## Y6SnP2Se3 (C2/m)
DFT (r2SCAN) results
yttrium 4d density of states at the Fermi energy per eV per yttrium atom: 0.50
tin 5s density of states at the Fermi energy per eV per tin atom: 0.003
tin 5p density of states at the Fermi energy per eV per tin atom: 0.29
phosphorus 3p density of states at the Fermi energy per eV per phosphorus atom: 0.056
selenium 4p density of states at the Fermi energy per eV per selenium atom: 0.074

## Mg6SnO8 (Fm-3m), Co on Sn's site
r2SCAN with HSE06 band edges results
remark: The perfect crystal gains by a distortion that a defect or a carrier set off in another calculation, so it is probably unstable at 0 K, and these numbers are for the undistorted form; Its formation energy is below zero at every Fermi level, so either the crystal takes up this defect in bulk, or a competing phase that would limit it isn't listed
emission linewidth at 300 K for electron capture by the 0 charge state: 0.64 eV

## KTlTcCl6 (P-31c, trigonal)
r2SCAN+rVV10 results
electron DOS mass mde: 18 m₀
conduction-band effective DOS at 300 K: 1.8e+21 per cm³
energy offset of the next same-spin conduction band: 0.00 eV
mh*: 3.1 m₀
effective hole mass for density of states calculations: 4.3 m₀
NV (300 K): 2.2e+20 per cm³

## MnCo4Al5 (P4/mmm, tetragonal)
DFT (r2SCAN) results
modulus of rigidity: 112 GPa
elastic modulus (E): 269 GPa

## Cu2ZnSnSe3S (Cm, monoclinic)
HSE06+SOC results
electron band mass: 0.12 m₀

## Zr3AlN(010) [Cmcm]/In2Si2O7(010) [C2/m]
r2SCAN+rVV10 results
remark: this method failed a lab check: work of separation
separation work: 3.40 J/m2

## BaIr2Si2 (I4/mmm)
DFT (r2SCAN) results
average partial charge on barium by Bader partitioning: 1.30 e
average partial charge on iridium by Bader partitioning: -1.51 e
average partial charge on silicon by Bader partitioning: 0.86 e

## Ca2InGaO5 (Cmc21, orthorhombic)
hybrid DFT (HSE06) results
theoretical E_gap: 4.08 eV